DFT results

Q: What does r²SCAN give for the lutetium magnesium germanide Lu$_2$MgGe$_2$ (P4/mbm)?
A: The unscreened plasma energy of the conduction electrons is 2.95 eV, the minimum unscreened plasma energy over polarizations is 2.60 eV, the lowest plasmon energy is 15.44 eV, the solar absorptance α$_s$ (opaque) is 52 %, the daylight transmittance of a 10 nm film is 21 % and the energy width ΔE of the hyperbolic window is 0.00 eV.

Q: What does r2SCAN+rVV10 with HSE06 band edges give for the point defect Pd$_{Ge}$ in PdGeSeS$_2$ (C2/m) (in the growth that favours it most)?
A: The charge-state +2 formation energy (E$_F$ at the VB maximum) is 2.15 eV, the charge-state +1 formation energy (E$_F$ at the VB maximum) is 2.00 eV, the charge-state 0 formation energy (E$_F$ at the VB maximum) is 2.28 eV, the charge-state -1 formation energy (E$_F$ at the VB maximum) is 3.28 eV, the charge-state -2 formation energy (E$_F$ at the VB maximum) is 5.03 eV and the charge-state -3 formation energy (E$_F$ at the VB maximum) is 7.76 eV.

Q: What does r²SCAN give for TaFe$_4$Pd intermetallic (F-43m)?
A: The mean Bader charge on tantalum atoms is 1.20 e, the mean Bader charge on iron atoms is -0.12 e and the mean Bader charge on palladium atoms is -0.71 e.

Task: estimate the r²SCAN result for the yttrium ruthenium iridium germanide Y$_2$RuIr$_3$Ge$_4$ (P-4m2).
Answer: calculated energy gap 0.00 eV

Q: What does r2SCAN+rVV10 give for CsErS2 (R-3m)?
A: The minimum erbium–sulfur bond distance d$_{min}$ is 2.74 Å and the minimum cesium–sulfur bond distance d$_{min}$ is 3.45 Å.

Q: What does PBEsol + spin-orbit coupling give for HfTi2O (Cmmm)?
A: The resistivity at 300 K with current parallel to a is 16 micro-ohm cm, the resistivity ρ$_b$ at T = 300 K is 26 micro-ohm cm and the resistivity parallel to c at 300 K is 34 micro-ohm cm.

Task: estimate the r²SCAN result for Rh$_3$PdSn$_2$ intermetallic (Cmmm).
Answer: C$_{abs}$/V of a small sphere in water (400–700 nm) 15 μm²/μm³ and C$_{abs}$/V of a small sphere in water (700–1350 nm) 4.8 μm²/μm³

Q: What does r²SCAN give for the (010) face of Ca$_2$Pt$_2$Cd intermetallic (Immm) (11.6 Å film)?
A: The average nearest-neighbour interatomic distance is 2.761 Å, the slab thickness between the outermost nuclei is 10.90 Å and the separation of the closest pair of atoms is 2.534 Å.

Q: What does r²SCAN give for the manganese nickel silicide MnNi$_5$Si (P4/mmm)?
A: The plasma frequency ω$_p$ is 4.52 eV, the square root of the mean-square Fermi velocity is 3.34 ×10⁵ m/s, the resistivity–mean free path product (ρλ) is 10.1 ×10⁻¹⁶ Ω m², the minimum plasma frequency is 4.42 eV, the Drude plasma energy (maximum over directions) is 4.56 eV and the electrical resistivity times electron mean free path (ρ·λ) for transport along the best axis is 10.0 ×10⁻¹⁶ Ω m².

Task: estimate the GGA-PBEsol result for the yttrium platinum arsenide YPtAs (P6$_3$mc).
Answer: electronic density of states near the Fermi level (within about 0.2 eV) 0.320 states/eV per atom, Voigt–Reuss–Hill shear modulus 45.84 GPa, VRH Young's modulus 122.0 GPa, stiffness matrix element C11 231.4 GPa, stiffness matrix element C12 143.0 GPa and stiffness matrix element C13 76.12 GPa

Task: estimate the DD-RSH-CAM result for the point defect Li$_{Be}$ in Be$_2$GeSiP$_4$ (I-4) (site 2c at 0 0.5 0.25).
Answer: (-1/0) acceptor level above the valence band 0.06 eV and (-1/0) acceptor level below the conduction band 1.61 eV

Q: What does r²SCAN give for Zr$_5$Au$_4$Al intermetallic (P4/mmm)?
A: The net magnetic moment μ is 0.00 μB/atom.

Q: What does r2SCAN+U give for Ir$_2$Mn$_2$LaCa$_3$O$_{12}$ (P1)?
A: The calculated energy gap is 0.00 eV.

Q: What does r²SCAN give for Ba$_2$Sr$_3$Au$_4$ intermetallic (P2$_1$/c)?
A: The nearest-neighbour Au–Au distance is 2.97 Å, the minimum strontium–gold bond distance d$_{min}$ is 3.20 Å and the minimum barium–gold bond distance d$_{min}$ is 3.43 Å.

Task: estimate the r²SCAN result for Ir4ZnB3 (011) (Pmmm, #47) (terminated by Zn over Ir, B, Ir and B and, on the other side, terminated by Ir over B, Ir and B).
Answer: averaged surface energy E$_{surf}$ 2.50 J/m2 and average isotropic surface stress (positive = tensile) 1.6 N/m

Q: What does r2SCAN+rVV10 give for AuAgAs$_2$Te$_2$ (P2$_1$/c)?
A: The density ρ is 7.64 g/cm^3, the formation energy ΔE$_{cp}$ relative to the most competing phases is 45 meV atom⁻¹ and the E$_{coh}$ is 3.01 eV atom⁻¹.